First-principles data

Calculations on La3Ti2AlO9 (P4/mmm) (+1% equibiaxial strain in (100)) with PET-MAD-S 1.6 (machine-learned potential) yield an E_strain of 2.519 meV/atom and a mean biaxial stress (tension positive) of 3.428 GPa.